Computed values

Formula  Symmetry  Functional  Energy above the convex hull [meV/atom]  Cohesive energy (E_coh) [eV per atom]  Electronic density of states at the Fermi level N(EF) [per eV per atom]  Sommerfeld parameter γ from the bare DOS at EF [mJ/(mol K²)]  ρ_calc [g cm⁻³]  Formation energy with SOC [eV per atom]
Au2 Br1 I6  P-1  r2SCAN+rVV10  58  1.99  0.43  9.18  6.15  0.001